La2NiPdSi4 (Amm2); r²SCAN; hull distance 10 meV/atom; crystal binding energy relative to isolated atoms 5.27 eV per atom; D(E$_{F}$) 0.41 per eV per atom; γ$_{band}$ 7.68 mJ/(mol K²); density 6.12 g cm⁻³
N1 Ni1 Pd1 Sr2 (P4/mmm); r²SCAN; crystal binding energy relative to isolated atoms 4.01 eV per atom; D(E$_{F}$) 0.37 per eV per atom; γ$_{band}$ 4.40 mJ/(mol K²); density 5.81 g cm⁻³
Al8 Fe4 Zr1 (I4/mmm), double counting: fixed, bands: r2scan, kelvin: 600; r2SCAN+DMFT at 600 K with a fixed double counting; percentage of magnetic-ion-derived states at the poorer edge of the DMFT gap E$_{g}$, reported as 0 if E$_{g}$ is zero or set by a wide band 0.00 %; electronic heat capacity coefficient by DMFT 133 mJ/(mol K²)
Ag5 Pd2 Pt1 (Immm); r²SCAN; hull distance 89 meV/atom; crystal binding energy relative to isolated atoms 3.52 eV per atom; D(E$_{F}$) 0.36 per eV per atom; γ$_{band}$ 6.72 mJ/(mol K²); density 11.92 g cm⁻³; formation energy E$_{f}$ calculated with spin–orbit coupling (SOC) 0.016 eV per atom
Pt1 Ta1 (P4/mmm); PBEsol; lowest Γ-point phonon frequency excluding acoustic modes (imaginary reported as negative) 118.9 cm^-1; orientation-averaged linear thermal expansion coefficient α$_{L}$(300 K) 7.220 ppm/°C; basal-plane linear expansion coefficient α$_{⊥}$ at 300 K 8.230 ppm/°C; α$_{c}$ at 300 K 5.200 ppm/°C; Grüneisen parameter at 300 K 2.318; constant-pressure heat capacity (Cp) at 300 K 49.64 J/(mol K)
LaAu (Cmcm); r²SCAN; entropy of lattice vibrations at 50 K 22.0 J/(mol K); entropy of lattice vibrations at 100 K 49.6 J/(mol K); entropy of lattice vibrations at 200 K 82.0 J/(mol K); entropy of lattice vibrations at 298 K 101.6 J/(mol K); entropy of lattice vibrations at 600 K 136.2 J/(mol K); entropy of lattice vibrations at 1000 K 161.6 J/(mol K)
Ag2Te2S (C2/m); r2SCAN+rVV10; hull distance 72 meV/atom; crystal binding energy relative to isolated atoms 2.88 eV per atom; D(E$_{F}$) 0.38 per eV per atom; γ$_{band}$ 4.50 mJ/(mol K²); density 6.25 g cm⁻³; formation energy E$_{f}$ calculated with spin–orbit coupling (SOC) 0.008 eV per atom
Ni7 P4 (P$\bar{6}$m2); r²SCAN; hull distance 95 meV/atom; crystal binding energy relative to isolated atoms 4.62 eV per atom; D(E$_{F}$) 0.66 per eV per atom; γ$_{band}$ 17.2 mJ/(mol K²); density 7.12 g cm⁻³
Cu3 Hf2 (I4/mmm); r²SCAN; hull distance 67 meV/atom; crystal binding energy relative to isolated atoms 5.00 eV per atom; D(E$_{F}$) 0.49 per eV per atom; γ$_{band}$ 5.75 mJ/(mol K²); density 11.67 g cm⁻³; formation energy E$_{f}$ calculated with spin–orbit coupling (SOC) -0.124 eV per atom
CuGa$_{2}$ with 1 of 7 Cu atoms replaced by Au; r²SCAN; volume change on formation from the elements -7.55 %; heat of formation (ΔH$_{form}$) -0.0783 eV/atom; energy above the convex hull of competing phases 0.021 eV/atom
Te2 V1 (P6$_{3}$mc); PBEsol+DMFT; Sommerfeld coefficient 15.537 mJ/(mol K²)
Nb2SiC (P63/mmc); PBEsol+DMFT; Sommerfeld coefficient 3.236 mJ/(mol K²)